{"compound": "PbFe₂TiO₆", "space_group": "No. 146", "method": "PBEsol", "unit cell volume (hexagonal axes, 30 atoms) [Å³]": 335.7}
{"compound": "NaRhPb₂", "space_group": "No. 63", "method": "revTPSS", "unit cell volume (16 atoms) [Å³]": 374.1}